Crystal & Space group & Theory & Result \\
\hline
NaU3O5S3 & P-62m & DFT-r2SCAN & energy above the convex hull 11 meV atom⁻¹; E$_{coh}$ 6.11 eV/atom; mass per unit volume 7.18 g cm⁻³; E$_{form}$ (SOC) -2.763 eV/atom \\
orthorhombic KLiZrO$_3$ (potassium lithium zirconium oxide) & Cmcm & DFT-r2SCAN & electron effective mass for density of states calculations 2.7 m_0; effective conduction band density of states (300 K) 1.1e+20 cm^-3; ΔE to next CB 1.09 eV; hole effective mass m$_p$* 4.0 m_0; hole density-of-states effective mass 13 m_0; effective DOS N$_v$ (T = 300 K) 1.1e+21 cm^-3 \\
triclinic Ni$_9$O$_{14}$ (nickel oxide) & P-1 & r²SCAN+U & ferromagnetic stabilization energy relative to the lowest competing magnetic order -43 meV per magnetic atom \\
monoclinic ZrSnS$_2$Se$_2$ & C2/m & rev-vdW-DF2 & V/N 24.5 Å³ per atom \\
rhombohedral BaTiO$_3$(11-20)/La$_2$Si$_2$O$_7$(011) & - & r²SCAN+rVV10 with HSE06 band edges & conduction band offset E$_c$(BaTiO$_3$) − E$_c$(La$_2$Si$_2$O$_7$) -3.79 eV \\
tetragonal Mn$_2$La$_3$Si$_2$N$_3$ & I4/mmm & DFT-r2SCAN & logarithmic derivative of the magnetic moment with respect to volume 1.93; bulk modulus B 113 GPa \\
tetragonal La$_2$MgO$_4$ (lanthanum magnesium oxide) & I4/mmm & DFT-r2SCAN & frequency of the strongest IR mode 102 cm⁻¹; integrated intensity of the strongest infrared absorption band 1731 km/mol; total intensity of the IR-active modes 6039 km/mol; maximum polar-mode LO frequency ω$_{LO}$ 743 cm⁻¹ \\
tetragonal VNi$_5$Al$_4$ intermetallic & P4/mmm & DFT-r2SCAN & elastic constant C$_{11}$ 229 GPa; elastic constant C$_{12}$ 140 GPa; elastic constant C$_{13}$ 167 GPa; elastic constant C$_{33}$ 206 GPa; elastic constant C$_{44}$ 137 GPa; elastic constant C$_{66}$ 126 GPa \\